First-principles data

Bi$_2$Mn$_2$Ba$_2$O (P6$_3$/mmc), T = 300 K by r²SCAN+rVV10 => lattice heat conductivity 3.5 W/mK, isotope-pure lattice thermal conductivity (LTC) 3.5 W/mK, lattice contribution to the thermal conductivity with 100 nm grains 2.3 W/mK, thermal diffusivity α (lattice only) 2.5 mm²/s, volumetric specific heat at constant volume 1.38 MJ/(m³ K), anharmonic phonon linewidth as a percentage of phonon frequency (weighted by heat capacity) 1.1
Sr4HfN4 (P-1) by r²SCAN => shear elastic modulus 34.4 GPa, Young's modulus E 89.8 GPa, Poisson's ratio 0.30, crystallographic density D$_x$ 5.53 g cm⁻³, K 75.0 GPa, A^U 0.73
Ni$_4$YB (P6/mmm) by r²SCAN => main component V$_{zz}$ of the EFG tensor at B -0.55 ×10²¹ V/m², η$_Q$(B) 0.00, B quadrupolar coupling magnitude 0.540 MHz, highest-frequency B NQR line 0.270 MHz
GeHgSeTe (P$\bar{6}$m2) by optB88-vdW (remark: without LO-TO splitting) => highest Γ-point phonon frequency 156 cm⁻¹